DFT results

crystal	space group	functional	remark	result
SrSeO<sub>4</sub>	F-43m, cubic	SevenNet-l3i5 (machine-learned potential)	-	volume of the unit cell 427.9 Å³; number of formula units Z 4
ordered Cs<sub>0.5</sub>Rb<sub>1.5</sub>AuBi	Pm, monoclinic	r²SCAN	-	volume of the unit cell 328.3 Å³; number of atoms in the cell 8
In2PAs	P-4m2	SevenNet-l3i5 (machine-learned potential)	-	volume of the unit cell 112.1 Å³; number of formula units Z 1
HfTaNbC3	I4mm	GGA-PBEsol	-	volume of the unit cell (Z = 2) 136.1 Å³
Nb<sub>2</sub>W<sub>3</sub>Co<sub>4</sub>	P-3m1, trigonal	GGA-PBEsol	doubtful: this method may have relaxed the cell to another structure than the given one	volume of the unit cell 123.8 Å³; number of atoms in the cell 9
Ba<sub>2</sub>O<sub>2</sub>Te	C2/m, monoclinic	rev-vdW-DF2	-	volume of the unit cell (10 atoms) 257.1 Å³
ScInS<sub>2</sub>	R3m, rhombohedral	vdW-DF2	-	volume of the unit cell (hexagonal axes) 299.7 Å³; number of formula units Z 3; volume per atom 24.98 Å³
InAl5NSb5	P3m1	r²SCAN	-	volume of the unit cell 325.3 Å³; number of atoms in the cell 12
ordered In<sub>0.75</sub>Ga<sub>0.25</sub>P	P-43m, cubic	PET-OMAD-S (machine-learned potential)	-	volume of the unit cell (8 atoms) 192.2 Å³
Cd2SnGeAs4	Fmm2	GGA-PBEsol	-	volume of the unit cell (32 atoms) 850.4 Å³; volume per atom 26.57 Å³
In2Ga2AsSb3	P3m1	r²SCAN	-	volume of the unit cell 244.1 Å³; number of atoms in the cell 8; volume per atom 30.51 Å³
Sc<sub>4</sub>Ir<sub>7</sub>Ge<sub>6</sub>	Im-3m, cubic	r²SCAN	-	volume of the unit cell (Z = 2) 540.6 Å³; volume per atom 15.90 Å³
Cd<sub>3</sub>SSe<sub>2</sub>	P-3m1, trigonal	GGA-PBEsol	-	volume of the unit cell (6 atoms) 128.9 Å³; volume per atom 21.48 Å³
TiFe14Ga	Cmmm	r²SCAN	-	volume of the unit cell 384.6 Å³; number of formula units Z 2
Al<sub>2</sub>CO	R-3m, rhombohedral	AM05	-	volume of the unit cell (hexagonal axes) 240.0 Å³; number of formula units Z 6
LaRuAuGa<sub>2</sub>	P4/nmm, tetragonal	r²SCAN	-	volume of the unit cell 200.4 Å³; number of atoms in the cell 10
Mn<sub>2</sub>FeAlO<sub>6</sub>	P1, triclinic	r²SCAN+U	-	volume of the unit cell (Z = 1) 98.30 Å³
MnFeCo<sub>6</sub>Ga<sub>4</sub>	I4/mmm, tetragonal	GGA-PBEsol	-	volume of the unit cell 272.5 Å³; number of formula units Z 2
C<sub>9</sub>H<sub>10</sub>ClNO<sub>5</sub>S	P-1, triclinic	r²SCAN+rVV10	-	volume of the unit cell 547.6 Å³; number of atoms in the cell 54; volume per atom 10.14 Å³
Y6Ag4AlGa	C2/m	GGA-PBEsol	-	volume of the unit cell (24 atoms) 549.6 Å³
Hf2AsTe2	R-3m	r²SCAN+rVV10	-	volume of the unit cell (hexagonal axes, Z = 3) 386.7 Å³
NdZn<sub>2</sub>Si<sub>2</sub>	I4/mmm, tetragonal	PET-OMat-S (machine-learned potential)	-	volume of the unit cell 183.8 Å³; number of atoms in the cell 10
Nb<sub>4</sub>Ru	C2/m, monoclinic	r²SCAN	-	volume of the unit cell (10 atoms) 169.6 Å³
TiTa	Cmmm	GGA-PBEsol	-	volume of the unit cell 68.48 Å³; number of formula units Z 2